crystal & space group & functional & result \\
\hline
KZn4As3 & P4/mmm, no. 123 & DFT (r2SCAN) & unit cell volume (8 atoms) 173.9 Å³ \\
Ru2Ni3Al3Si2 & Amm2, no. 38 & hybrid DFT (HSE06) & unit cell volume 238.6 Å³; number of atoms in the cell 20; volume per atom 11.93 Å³ \\
rock-salt ZrN & Fm-3m & revTPSS & volume of the unit cell (Z = 4) 96.24 Å³ \\
Mo2RuAl9 & P312, no. 149 & DFT (r2SCAN) & cell volume (12 atoms) 178.6 Å³ \\
CrFe2Co2Ni7 & P-4m2, no. 115 & vdW-DF-cx & unit cell volume 127.3 Å³; number of formula units Z 1 \\
beta-Nb2C & P-31m & DFT (PBE) & unit cell volume 126.9 Å³; number of atoms in the cell 9 \\
LiAgF2 & Pmn21, no. 31 & PET-MAD-S 1.6 (machine-learned potential) & volume of the unit cell 102.5 Å³; number of atoms in the cell 8 \\
Cd2Mg4S5Se & P3m1, no. 156 & PET-MAD-S 1.6 (machine-learned potential) & volume of the unit cell 289.6 Å³; number of atoms in the cell 12; volume per atom 24.13 Å³ \\
ZrPtGe2 & P4/nmm, no. 129 & DFT (PBEsol) & unit cell volume 135.7 Å³; number of formula units Z 2 \\
Zr4C2SbTe & P-6m2, no. 187 & DFT (r2SCAN) & unit cell volume 145.2 Å³; number of formula units Z 1 \\
GaAlP2 & R3m, no. 160 & GFN1-xTB (tight binding) & volume of the conventional unit cell (hexagonal axes) 262.9 Å³; number of formula units Z 3; volume per atom 21.91 Å³ \\
Ba2CaSr3F6 & C2/m, no. 12 & DFT (PBEsol) & unit-cell volume (Z = 2) 608.5 Å³ \\
CsRbGd2Se4 & P2/m, no. 10 & PET-OMat-S (machine-learned potential) & conventional cell volume 263.8 Å³; number of formula units Z 1 \\
1T-TiS2 & - & r2SCAN+rVV10 & volume of the unit cell 57.84 Å³; number of formula units Z 1 \\
CaYS2 & P4/mmm, no. 123 & MACE-MPA-0 (machine-learned potential) & volume of the unit cell 88.03 Å³; number of atoms in the cell 4 \\
SrB6 & Pm-3m & hybrid DFT (HSE06) & unit cell volume 73.15 Å³; number of atoms in the cell 7 \\
ZrW & Pm-3m, no. 221 & r2SCAN+rVV10 & cell volume V (2 atoms) 37.10 Å³ \\
Ga2SnSi3O11 & P1, no. 1 & rVV10 & volume of the conventional unit cell (17 atoms) 236.7 Å³; volume per atom 13.92 Å³ \\
ScBr3 & P63/mcm, no. 193 & r2SCAN+rVV10 & unit cell volume 249.4 Å³; number of formula units Z 2 \\
Fr2SbH & Pnma, no. 62 & r2SCAN+rVV10 & unit cell volume 658.2 Å³; number of formula units Z 4 \\
Cu2GaCl6 & C2/m & r2SCAN+U+rVV10 & unit cell volume 864.0 Å³; number of atoms in the cell 36; volume per atom 24.00 Å³ \\
Cu6ThO8 & Fm-3m, no. 225 & DFT (r2SCAN) & unit-cell volume (60 atoms) 831.0 Å³; volume per atom 13.85 Å³ \\
Mn6CN2 & P-31m, no. 162 & DFT (PBEsol) & volume of the conventional unit cell 84.11 Å³; number of atoms in the cell 9 \\
La2Ti2O7 pyrochlore & - & PET-MAD-S 1.6 (machine-learned potential) & conventional cell volume 1132 Å³; number of atoms in the cell 88 \\
GaYN2 & P3m1 & DFT (PBE) & volume of the conventional unit cell (4 atoms) 60.58 Å³ \\
HgMg2S2Se & P3m1 & DFT (PBEsol) & unit cell volume 147.7 Å³; number of atoms in the cell 6 \\
orthorhombic perovskite NaVF3 & - & r2SCAN+U & cell volume 243.4 Å³; number of atoms in the cell 20 \\
CdZn3Se4 & P-4m2, no. 115 & DFT-LDA & unit cell volume 184.1 Å³; number of formula units Z 1 \\
MgCdHgS3 & Cm, no. 8 & DFT-LDA & unit-cell volume (12 atoms) 280.4 Å³ \\
Sc2Ag3Sb3 & Cmcm, no. 63 & r2SCAN+rVV10 & conventional cell volume 3632 Å³; number of atoms in the cell 160 \\
Co2CuAl4 & C2/m & PET-OMat-S (machine-learned potential) & cell volume (Z = 2) 190.3 Å³ \\
TaIrS4 & P2/m & PBE+D3(BJ) & volume of the unit cell (6 atoms) 109.1 Å³ \\